DFT results

Task: estimate the PET-OMAD-S (machine-learned potential) result for In2PSb (Pmn21) (remark: without LO-TO splitting).
Answer: highest zone-center phonon frequency 301 cm⁻¹